DFT results

Q: What does r²SCAN+rVV10 give for Tb3NTe3 (space group P2_1/c, monoclinic)?
A: The volume of the conventional unit cell (28 atoms) is 789.6 Å³.

Q: What does r²SCAN+D4 give for hexagonal mercuric oxide (space group P3_121, trigonal)?
A: The volume of the conventional unit cell (6 atoms) is 98.58 Å³.

Task: estimate the HSE06 hybrid DFT result for Sr3BN3 (space group P6_3/m, hexagonal).
Answer: volume of the conventional unit cell 240.9 Å³, number of formula units Z 2 and volume per atom 17.21 Å³

Q: What does HISS+SOC give for In2GaAlSb2As2 (space group P1, triclinic)?
A: The volume of the conventional unit cell is 224.1 Å³, the number of formula units Z is 1 and the volume per atom is 28.01 Å³.

Q: What does r2SCAN meta-GGA give for MnFeIrAl (space group F-43m, cubic)?
A: The volume of the conventional unit cell is 210.7 Å³ and the number of formula units Z is 4.

Q: What does DFT-LDA give for CaZnSn (space group P63/mmc)?
A: The volume of the conventional unit cell (6 atoms) is 135.9 Å³ and the volume per atom is 22.65 Å³.

Task: estimate the r2SCAN meta-GGA result for Ti4IrB3C2 (space group P-3m1, trigonal).
Answer: volume of the conventional unit cell 203.4 Å³ and number of atoms in the cell 20

Task: estimate the MACE-MPA-0 (machine-learned potential) result for BaPbTi2O6 (space group P4/mmm, tetragonal).
Answer: volume of the conventional unit cell (10 atoms) 128.5 Å³

Q: What does DFT (PBEsol) give for silicon (space group P-62m, hexagonal)?
A: The volume of the conventional unit cell (9 atoms) is 127.3 Å³.

Q: What does r2SCAN meta-GGA give for CsPt2S3 (space group R-3m)?
A: The volume of the conventional unit cell (hexagonal axes, 36 atoms) is 936.0 Å³.

Task: estimate the r2SCAN meta-GGA result for ThS (space group Fm-3m).
Answer: volume of the conventional unit cell 187.4 Å³ and number of formula units Z 4

Q: What does HSE12s give for L12-ordered CrPt3?
A: The volume of the conventional unit cell (4 atoms) is 59.34 Å³.

Q: What does PET-OMAD-S (machine-learned potential) give for Al3Mo2Cu (space group P4/mmm, tetragonal)?
A: The volume of the conventional unit cell (Z = 1) is 87.77 Å³.

Q: What does r2SCAN meta-GGA give for KYTiO4 (space group Pnma)?
A: The volume of the conventional unit cell is 438.2 Å³ and the number of formula units Z is 4.

Q: What does HSE06 hybrid DFT give for ordered Si0.3Ge0.7 (space group I-4m2, tetragonal)?
A: The volume of the conventional unit cell (20 atoms) is 438.1 Å³ and the volume per atom is 21.90 Å³.

Task: estimate the DFT (PBEsol) result for GaAl5N6 (space group P3m1, trigonal).
Answer: volume of the conventional unit cell (Z = 1) 127.6 Å³